First-principles data

When Cu<sub>9</sub>PrMg<sub>2</sub> in No. 194 is calculated with LDA, the cell volume (Z = 2) is 329.6 Å³.

We ran rigid-ion Morse (force field) on antipolar orthorhombic ZrO<sub>2</sub> and found that its cell volume is 272.8 Å³ and its number of formula units Z is 8.

When TlAsO<sub>3</sub> in No. 28 is calculated with HSE, the cell volume is 190.7 Å³ and the number of atoms in the cell is 10.

We ran r²SCAN+U on MoGaO<sub>4</sub> in No. 109 and found that its cell volume is 254.6 Å³, its number of formula units Z is 4 and its volume per atom is 10.61 Å³.

When Cs3RbPd2TeSe3 in P1 is calculated with r²SCAN, the cell volume is 335.6 Å³, the number of formula units Z is 1 and the volume per atom is 33.56 Å³.

We ran GGA-PBE on GaInAsSb in No. 25 and found that its cell volume (4 atoms) is 119.3 Å³.

We ran r²SCAN on RuLa<sub>2</sub>Ca in No. 166 and found that its cell volume (hexagonal axes) is 433.1 Å³ and its number of formula units Z is 3.

When Zn<sub>2</sub>Pt<sub>2</sub>Ba in No. 139 is calculated with HSE, the cell volume is 212.2 Å³, the number of formula units Z is 2 and the volume per atom is 21.22 Å³.

When Ag<sub>2</sub>SiTe<sub>3</sub> in No. 44 is calculated with HSE, the cell volume (Z = 2) is 367.6 Å³.

When FeCo2Ni in I-4m2 is calculated with MEAM (force field), the cell volume is 90.39 Å³ and the number of formula units Z is 2.

We ran LDA on PbMgSe<sub>2</sub> in No. 31 and found that its cell volume is 202.0 Å³, its number of atoms in the cell is 8 and its volume per atom is 25.24 Å³.

When Be<sub>3</sub>Rh<sub>4</sub>Co<sub>5</sub> in No. 123 is calculated with r²SCAN, the cell volume is 132.7 Å³ and the number of atoms in the cell is 12.

We ran PBE+U on Sn<sub>2</sub>CoAs<sub>2</sub>O<sub>10</sub> in No. 14 and found that its cell volume is 410.1 Å³, its number of formula units Z is 2 and its volume per atom is 13.67 Å³.

We ran r²SCAN on Pt<sub>5</sub>Ni<sub>21</sub>Hf<sub>5</sub>Te<sub>10</sub> in No. 79 and found that its cell volume (Z = 2) is 1436 Å³.

When In<sub>2</sub>AlZn<sub>3</sub>Y<sub>3</sub>La<sub>3</sub> in No. 44 is calculated with GGA-PBEsol, the cell volume is 608.8 Å³ and the number of atoms in the cell is 24.

When Al<sub>2</sub>In<sub>2</sub>N<sub>3</sub>Sb in No. 6 is calculated with GGA-PBEsol, the cell volume is 132.1 Å³ and the number of formula units Z is 1.

We ran GGA-PBE on AgInTe2 in I-42d and found that its cell volume is 560.8 Å³ and its number of atoms in the cell is 16.

When Lu<sub>4</sub>TeS<sub>5</sub> in No. 6 is calculated with r²SCAN, the cell volume is 254.4 Å³, the number of formula units Z is 1 and the volume per atom is 25.44 Å³.

We ran GGA-PBEsol on GaIn3As4 in P2/m and found that its cell volume is 175.1 Å³, its number of formula units Z is 1 and its volume per atom is 21.89 Å³.

When SnSiO<sub>4</sub> in No. 65 is calculated with rev-vdW-DF2, the cell volume is 122.2 Å³ and the number of formula units Z is 2.

We ran r²SCAN on Pd<sub>3</sub>BaAs<sub>4</sub> in No. 191 and found that its cell volume (8 atoms) is 201.4 Å³.

We ran r²SCAN+rVV10 on Co<sub>3</sub>ZrMgCaNaSi<sub>3</sub> in No. 129 and found that its cell volume (Z = 4) is 726.8 Å³.

When Ga<sub>4</sub>AgCa in No. 12 is calculated with r²SCAN, the cell volume is 473.3 Å³ and the number of atoms in the cell is 24.

We ran LDA on In<sub>4</sub>PSb<sub>3</sub> in No. 25 and found that its cell volume is 250.5 Å³ and its number of formula units Z is 1.

When RuTa<sub>3</sub> in No. 71 is calculated with r²SCAN, the cell volume (8 atoms) is 134.1 Å³ and the volume per atom is 16.77 Å³.

When Ga<sub>3</sub>P<sub>2</sub>Sb in No. 44 is calculated with LDA, the cell volume (Z = 2) is 264.6 Å³.

We ran r²SCAN on W<sub>2</sub>InYN<sub>6</sub> in No. 47 and found that its cell volume is 148.4 Å³ and its number of formula units Z is 1.

When In<sub>2</sub>Cs<sub>3</sub>Cl<sub>9</sub> in No. 167 is calculated with HSE, the cell volume (hexagonal axes, Z = 6) is 2770 Å³.

When Cu3AuIn in Pnma is calculated with r²SCAN, the cell volume is 296.0 Å³, the number of formula units Z is 4 and the volume per atom is 14.80 Å³.

When ZrTiHfS6 in Cm is calculated with optB88-vdW, the cell volume is 381.8 Å³ and the number of formula units Z is 2.

We ran GGA-PBE on rock-salt KCl in No. 225 and found that its cell volume is 259.3 Å³ and its number of formula units Z is 4.

We ran PW91 on spinel Al<sub>2</sub>ZnS<sub>4</sub> and found that its cell volume is 1025 Å³, its number of atoms in the cell is 56 and its volume per atom is 18.31 Å³.